CuAlTe2 (copper aluminum ditelluride) (No. 6), atomically thin sheet, 2 layers
functional: HSE06+D3
remark: doubtful
surface ionization energy: 5.04 eV